Simulation summary

AsSb2Te in C2/m, #12 / HSE06 (remark: doubtful: it includes the strain energy of another functional's geometry) / E_f: 0.1 eV/atom
C26H36Cd2N2S6 in P-1 / r²SCAN+rVV10 / electron DOS effective mass: 5.8 mₑ / effective DOS Nc (T = 300 K): 3.5e+20 per cm³ / energy offset of the second conduction band from the first: 0.01 eV / hole effective mass: 8.3 mₑ / density of states effective mass of holes: 11 mₑ / 300 K effective density of valence-band states NV: 8.9e+20 per cm³
C8H16CuN8Ni in P-1, #2 / r²SCAN+rVV10 / elastic stiffness constant C45: 1.5 GPa / elastic stiffness constant C46: -0.2 GPa / elastic stiffness constant C56: -1.3 GPa
potassium thulium zirconium sulfide (K3Tm3ZrS8) in R-3m, #166 / r²SCAN+rVV10 / V/N: 26 Å³/atom
gallium aluminum phosphide (GaAl4P5) in Imm2, #44 / GFN1-xTB (tight binding) / min. optical phonon freq. at Γ (imag. as negative): 81.98 cm^-1
intermetallic NbNiSn in F-43m, #216, external pressure of 1.5 GPa / r²SCAN / theoretical Eg: 0.0 eV
yttrium sulfide (Y5S6) in C2/m, #12, [010], [001] shear strain component = +2.25% / AM05 / DOS within ~0.4 eV of EF: 0.356 states/eV per atom
N4Sc2SeSi2 in P-3, #147 / r²SCAN+rVV10 / V/N: 13 Å³/atom
V2Fe3Co4 in C2/m / r²SCAN + spin-orbit coupling / magnetocrystalline anisotropy K: 0.72 MJ/m³ / magnetic anisotropy energy (MAE): 0.053 meV per magnetic atom / magnetocrystalline anisotropy field μ₀H_A: 1.3 T / κ (magnetic hardness): 0.71 / upper bound on (BH)_max: 360 kJ/m³ / spin magnetisation: 1.34 T
intermetallic BaIn3Bi in I4mm, #107, (100) surface plane, 4.9 Å thick layer / HSE06 (remark: doubtful: the cells may differ in a second way, such as a distortion that only some of them made, so their differences needn't come from the stated change) / DOS within ~0.2 eV of EF: 0.313 states/eV per atom
thallium strontium iron oxide (TlSr2FeO5) in Cmc21, #36 / r²SCAN+U / E_above_hull: 30 meV/atom / D_calc: 6.69 g/cm^3 / DFT+SOC formation energy: -2.129 eV/atom
Mo2Rh5Pt in Amm2 / r²SCAN / first-neighbor distance r(Mo–Rh): 2.68 angstrom / closest Rh–Rh contact distance: 2.69 angstrom / first-neighbor distance r(Rh–Pt): 2.71 angstrom